{"formula": "CaAsO3", "sg": "P1", "xc": "r²SCAN", "arsenic 4s occupation number per atom": 0.9, "arsenic 4s band centre (filled states only, valence band top at zero) [eV]": -7.46, "arsenic 4p occupation number per atom": 1.5, "arsenic 4p band centre (filled states only, valence band top at zero) [eV]": -4.41, "oxygen 2p occupation number per atom": 5.1, "oxygen 2p band centre (filled states only, valence band top at zero) [eV]": -2.85}
{"formula": "trigonal Hg2PaF6", "sg": "No. 162", "xc": "r²SCAN", "fluorine 2p occupation number per atom": 5.4, "F 2p-band center vs. E_F (occupied states) [eV]": -4.13}
{"formula": "Tl2BaNp3O12", "sg": "C2/m", "xc": "r2SCAN+U", "thallium 6s occupation number per atom": 1.9, "thallium 6s band centre (filled states only, valence band top at zero) [eV]": -2.99, "thallium 6p occupation number per atom": 0.4, "thallium 6p band centre (filled states only, valence band top at zero) [eV]": -2.80, "barium 5p occupation number per atom": 5.9, "barium 5p band centre (filled states only, valence band top at zero) [eV]": -10.88}
{"formula": "monoclinic Pb2MgBr6", "sg": "No. 12", "xc": "r2SCAN+rVV10", "lead 6s occupation number per atom": 2.0, "lead 6s band centre (filled states only, valence band top at zero) [eV]": -6.40, "lead 6p occupation number per atom": 1.4, "bromine 4p occupation number per atom": 5.5, "bromine 4p band centre (filled states only, valence band top at zero) [eV]": -1.60}
{"formula": "monoclinic ordered K1.5Na0.5ZnGe", "sg": "No. 6", "xc": "r²SCAN", "potassium 3p occupation number per atom": 6.0, "potassium 3p band centre (filled states only, valence band top at zero) [eV]": -15.21, "zinc 3d occupation number per atom": 10, "zinc 3d band centre (filled states only, valence band top at zero) [eV]": -7.19, "germanium 4s occupation number per atom": 1.7, "germanium 4s band centre (filled states only, valence band top at zero) [eV]": -7.65}
{"formula": "orthorhombic TaNb2Ge6", "sg": "No. 21", "xc": "r²SCAN", "germanium 4p occupation number per atom": 2.6, "Ge 4p-band center vs. E_F (occupied states) [eV]": -4.13}
{"formula": "tetragonal SrMnCl4", "sg": "No. 141", "xc": "r2SCAN+U+rVV10", "manganese 3d occupation number per atom": 5.2, "manganese 3d band centre (filled states only, valence band top at zero) [eV]": -2.28, "chlorine 3p occupation number per atom": 5.7, "chlorine 3p band centre (filled states only, valence band top at zero) [eV]": -1.79}
{"formula": "Rb2LiZnF6", "sg": "R-3m", "xc": "r²SCAN", "rubidium 4p occupation number per atom": 6.0, "Rb 4p-band center vs. E_F (occupied states) [eV]": -7.02, "zinc 3d occupation number per atom": 9.7, "Zn 3d-band center vs. E_F (occupied states) [eV]": -4.59, "fluorine 2p occupation number per atom": 5.7, "F 2p-band center vs. E_F (occupied states) [eV]": -1.74}
{"formula": "orthorhombic BiSc4Te3", "sg": "No. 65", "xc": "r2SCAN+rVV10", "tellurium 5s occupation number per atom": 1.7, "Te 5s-band center vs. E_F (occupied states) [eV]": -12.94, "tellurium 5p occupation number per atom": 4.7, "Te 5p-band center vs. E_F (occupied states) [eV]": -4.63}
{"formula": "BaMgSbF7", "sg": "P21/c", "xc": "r²SCAN", "barium 5p occupation number per atom": 6.0, "barium 5p band centre (filled states only, valence band top at zero) [eV]": -10.07, "antimony 5s occupation number per atom": 1.7, "antimony 5s band centre (filled states only, valence band top at zero) [eV]": -5.09, "antimony 5p occupation number per atom": 1.1, "antimony 5p band centre (filled states only, valence band top at zero) [eV]": -4.27}
{"formula": "CdPuF6", "sg": "R-3m", "xc": "r2SCAN+U", "cadmium 4d occupation number per atom": 9.9, "cadmium 4d band centre (filled states only, valence band top at zero) [eV]": -5.74, "plutonium 6d occupation number per atom": 1.1, "plutonium 6d band centre (filled states only, valence band top at zero) [eV]": -3.49, "plutonium 5f occupation number per atom": 4.6, "plutonium 5f band centre (filled states only, valence band top at zero) [eV]": -1.23}
{"formula": "monoclinic ordered BaSb0.5As0.5", "sg": "No. 8", "xc": "r2SCAN+rVV10", "arsenic 4s occupation number per atom": 1.8, "As 4s-band center vs. E_F (occupied states) [eV]": -10.37, "arsenic 4p occupation number per atom": 4.5, "As 4p-band center vs. E_F (occupied states) [eV]": -2.27}
{"formula": "monoclinic C10H10Br2Cl4N2O2U", "sg": "No. 12", "xc": "r2SCAN+rVV10", "uranium 5f occupation number per atom": 2.7, "uranium 5f band centre (filled states only, valence band top at zero) [eV]": -1.35, "carbon 2p occupation number per atom": 2.7, "carbon 2p band centre (filled states only, valence band top at zero) [eV]": -4.83, "oxygen 2p occupation number per atom": 4.4, "oxygen 2p band centre (filled states only, valence band top at zero) [eV]": -2.23}
{"formula": "orthorhombic Cs2Au2VTe4", "sg": "No. 21", "xc": "r2SCAN+rVV10", "tellurium 5s occupation number per atom": 1.8, "Te 5s-band center vs. E_F (occupied states) [eV]": -11.56, "tellurium 5p occupation number per atom": 4.7, "Te 5p-band center vs. E_F (occupied states) [eV]": -2.86}
{"formula": "tetragonal CaRh2Ga2B", "sg": "No. 123", "xc": "r²SCAN", "rhodium 4d occupation number per atom": 8.3, "Rh 4d-band center vs. E_F (occupied states) [eV]": -3.66, "gallium 4s occupation number per atom": 1.2, "Ga 4s-band center vs. E_F (occupied states) [eV]": -7.29, "gallium 4p occupation number per atom": 2.3, "Ga 4p-band center vs. E_F (occupied states) [eV]": -3.35}
{"formula": "monoclinic FePtSb4", "sg": "No. 10", "xc": "r²SCAN", "antimony 5p occupation number per atom": 3.3, "Sb 5p-band center vs. E_F (occupied states) [eV]": -3.26}
{"formula": "monoclinic C12H6KN4O2S", "sg": "No. 11", "xc": "r2SCAN+rVV10", "nitrogen 2p occupation number per atom": 3.5, "nitrogen 2p band centre (filled states only, valence band top at zero) [eV]": -4.39, "hydrogen 1s occupation number per atom": 0.6, "hydrogen 1s band centre (filled states only, valence band top at zero) [eV]": -6.93, "sulfur 3p occupation number per atom": 1.4, "sulfur 3p band centre (filled states only, valence band top at zero) [eV]": -8.26}
{"formula": "orthorhombic MnInBr3", "sg": "No. 62", "xc": "r2SCAN+U+rVV10", "manganese 3d occupation number per atom": 5.2, "manganese 3d band centre (filled states only, valence band top at zero) [eV]": -4.03, "indium 5s occupation number per atom": 1.9, "indium 5s band centre (filled states only, valence band top at zero) [eV]": -2.55, "indium 5p occupation number per atom": 0.9, "bromine 4p occupation number per atom": 5.5}
{"formula": "trigonal RbIn2GaI8", "sg": "No. 147", "xc": "r2SCAN+rVV10", "rubidium 4p occupation number per atom": 6.0, "rubidium 4p band centre (filled states only, valence band top at zero) [eV]": -11.14, "indium 5s occupation number per atom": 1.1, "indium 5s band centre (filled states only, valence band top at zero) [eV]": -6.43, "indium 5p occupation number per atom": 1.7, "gallium 4s occupation number per atom": 1.9}
{"formula": "monoclinic Cs2Hg2PtBr8", "sg": "No. 12", "xc": "r2SCAN+rVV10", "cesium 5p occupation number per atom": 6.0, "cesium 5p band centre (filled states only, valence band top at zero) [eV]": -7.18, "mercury 5d occupation number per atom": 9.9, "mercury 5d band centre (filled states only, valence band top at zero) [eV]": -6.40, "platinum 5d occupation number per atom": 8.8, "platinum 5d band centre (filled states only, valence band top at zero) [eV]": -1.39}
{"formula": "tetragonal NbCuGe", "sg": "No. 139", "xc": "r²SCAN", "germanium 4p occupation number per atom": 3.1, "Ge 4p-band center vs. E_F (occupied states) [eV]": -4.29}
{"formula": "hexagonal LaRhSn", "sg": "No. 189", "xc": "r²SCAN", "tin 5s occupation number per atom": 1.3, "Sn 5s-band center vs. E_F (occupied states) [eV]": -7.50, "tin 5p occupation number per atom": 2.7, "Sn 5p-band center vs. E_F (occupied states) [eV]": -2.59}
{"formula": "monoclinic WAs2O8", "sg": "No. 12", "xc": "r2SCAN+rVV10", "tungsten 5d occupation number per atom": 3.1, "tungsten 5d band centre (filled states only, valence band top at zero) [eV]": -4.28, "arsenic 4s occupation number per atom": 0.5, "arsenic 4s band centre (filled states only, valence band top at zero) [eV]": -9.17, "arsenic 4p occupation number per atom": 1.2, "arsenic 4p band centre (filled states only, valence band top at zero) [eV]": -5.11}
{"formula": "monoclinic ordered Ba0.5Sr0.5BiO3", "sg": "No. 4", "xc": "r²SCAN", "barium 5p occupation number per atom": 5.9, "barium 5p band centre (filled states only, valence band top at zero) [eV]": -11.66, "bismuth 6s occupation number per atom": 1.4, "bismuth 6s band centre (filled states only, valence band top at zero) [eV]": -8.89, "bismuth 6p occupation number per atom": 1.2, "bismuth 6p band centre (filled states only, valence band top at zero) [eV]": -4.47}